Simulation summary

Formula, Symmetry, Theory, Remark, ΔH_f [eV/atom]
NiPtSe2, Pnnm, MACE-MPA-0 (machine-learned potential), doubtful: it relaxed to a cell whose proportions differ from the given one's by over 8%, -0.16